Crystal & Symmetry & Case & Functional & Remark & Result \\
\hline
Gd(SO₄)(OH) & P2₁/c, No. 14 & at 300 K & r²SCAN & - & κ_L,a 2.8 W/mK; κ_L,b 2.0 W/mK; c-axis lattice thermal conductivity 2.2 W/mK \\
ZrTa2Ga4 & I4/mmm & - & optB88-vdW & doubtful: it includes the strain energy of another functional's geometry & ΔE_f -0.32 eV per atom \\
In3Ga2N2As3 & Cm & - & GGA-PBEsol & - & ΔE_f -0.07 eV per atom \\
C26H30Cu2N4O10 & P-1 & - & r2SCAN+rVV10 & - & calculated E_gap 1.50 eV \\
NiPdCuZn & F-43m & - & r²SCAN & - & unscreened plasma frequency 5.42 eV; root-mean-square Fermi velocity 8.50 ×10⁵ m/s; figure of merit ρ_0λ 14.2 ×10⁻¹⁶ Ω m² \\
Ba₃Al₂Si₂ & Immm, No. 71 & - & r²SCAN & - & barium 5p occupation number per atom 6.0; Ba 5p-band center vs. E_F (occupied states) -13.93 eV; aluminum 3p occupation number per atom 2.6; Al 3p-band center vs. E_F (occupied states) -2.48 eV; silicon 3p occupation number per atom 3.8; Si 3p-band center vs. E_F (occupied states) -1.78 eV \\
Ba₂PtInO₆ & Fm3̄m, No. 225 & - & r²SCAN & - & Pt spin moment magnitude (with SOC) 0.12 μB; total spin magnetic moment with spin-orbit coupling 0.35 μB per formula unit \\
SnSeTe & P3̄m1, No. 164 & on the lattice of PtSeTe & r2SCAN+rVV10 & - & lowest optical phonon frequency at Γ (imaginary shown as negative) 70.65 cm⁻¹ \\
Cr₂Mn₃Al & P4/mmm, No. 123 & +0.75% biaxial strain in the (100) plane & GGA-PBEsol & - & volume per atom 11.2 Å³ per atom \\
Ba₂PdGe₆ & P3̄m1, No. 164 & - & r²SCAN & - & Ba 5d partial density of states at the Fermi level per eV per Ba atom 0.13; Pd 4d partial density of states at the Fermi level per eV per Pd atom 0.14; Ge 4s partial density of states at the Fermi level per eV per Ge atom 0.034; Ge 4p partial density of states at the Fermi level per eV per Ge atom 0.27 \\
BaGa₂Te₄ & Cccm, No. 66 & - & GGA-PBEsol & - & directional harmonic mean hole mass ⟨1/m_h*⟩⁻¹ 0.278 mₑ; G_VRH 13.77 GPa; Hill-averaged Young's modulus 34.61 GPa; highest phonon frequency at q = 0 for the cell used in the calculation 235.5 cm⁻¹; ν_H 0.257; polycrystalline longitudinal sound velocity 2.767 km s⁻¹ \\
AgIn₂ & Cmmm, No. 65 & - & r²SCAN & - & interband ε_2 at 0.5 eV 54; interband ε_2 at 0.75 eV 62; interband ε_2 at 1 eV 42; interband ε_2 at 1.25 eV 41; interband ε_2 at 1.5 eV 34; interband ε_2 at 2 eV 20 \\
Pm3̄m Ti₃AlC (110)/Imma MgB₇ (010) interface & - & - & r2SCAN+rVV10 & this method failed a lab check: work of separation & ideal work of separation 4.20 J/m² \\
niobium(IV) oxide & P2₁/c, No. 14 & - & r²SCAN & - & niobium 4d occupation number per atom 2.8; mean energy of the filled niobium 4d states measured from the valence band edge -4.97 eV; oxygen 2p occupation number per atom 4.8; mean energy of the filled oxygen 2p states measured from the valence band edge -5.45 eV \\
Co3Al2B2 & Cmmm & (101) surface & r²SCAN & - & surface energy 1.80 J/m² \\
Ca3Si4 & Immm & - & r²SCAN & - & unscreened plasma frequency 3.50 eV; root-mean-square Fermi velocity 4.75 ×10⁵ m/s; figure of merit ρ_0λ 20.0 ×10⁻¹⁶ Ω m²; plasma frequency along the direction where it is lowest 2.70 eV; maximum plasma frequency 4.63 eV; ρλ product along the best axis 12.5 ×10⁻¹⁶ Ω m² \\